r²SCAN predicts that SrCaCo4P4 [P4/mmm] has a modulus of rigidity of 60 GPa and a Young's modulus of 146 GPa.

r²SCAN gives MgMnCu4 [F-43m] a modulus of rigidity of 49.8 GPa, a Young's modulus of 131 GPa, a negative ratio of transverse to axial strain of 0.31, a theoretical density of 6.83 g/cm3, a bulk modulus (K) of 115 GPa and an A^U of 0.36.

r²SCAN predicts that ScRh4CuGa2 [P4/mmm] has a modulus of rigidity of 85.0 GPa, a Young's modulus of 223 GPa, a negative ratio of transverse to axial strain of 0.31, a theoretical density of 9.86 g/cm3, a bulk modulus (K) of 197 GPa and an A^U of 0.17.

r²SCAN gives ThNi2B2C [I4/mmm] a modulus of rigidity of 72.0 GPa, a Young's modulus of 193 GPa, a negative ratio of transverse to axial strain of 0.34, a theoretical density of 9.26 g/cm3, a bulk modulus (K) of 199 GPa and an A^U of 0.62.

r2SCAN+U predicts that Ba3Fe2ScO9 [P-3m1] has a modulus of rigidity of 83.5 GPa, a Young's modulus of 208 GPa, a negative ratio of transverse to axial strain of 0.24, a theoretical density of 6.14 g/cm3, a bulk modulus (K) of 135 GPa and an A^U of 0.24.

r²SCAN predicts that Pd9Sn2Te [P4/mmm] has a modulus of rigidity of 44.6 GPa, a Young's modulus of 122 GPa, a negative ratio of transverse to axial strain of 0.37, a theoretical density of 11.2 g/cm3, a bulk modulus (K) of 156 GPa and an A^U of 0.14.

r2SCAN+rVV10 predicts that LaSb3 [Pm-3m] has a modulus of rigidity of 16.3 GPa, a Young's modulus of 45.2 GPa, a negative ratio of transverse to axial strain of 0.38, a theoretical density of 7.51 g/cm3, a bulk modulus (K) of 64.0 GPa and an A^U of 2.7.

r²SCAN predicts that ScIrSn [P-62m] has a modulus of rigidity of 48.3 GPa, a Young's modulus of 129 GPa, a negative ratio of transverse to axial strain of 0.34, a theoretical density of 10.5 g/cm3, a bulk modulus (K) of 120 GPa and an A^U of 2.9.